DFT results

[vdW-DF2] Te2V in P-3m1: frequency of the lowest Γ-point optical mode (negative values denote imaginary frequencies) = 87.00 cm-1
[r²SCAN+rVV10] antiperovskite Ba3SnO in Pm-3m, dilute La solute (remark: it replaces Ba): dissolution energy at saturation = 0.39 eV, solute relaxation volume = -12.7 Å³ per solute atom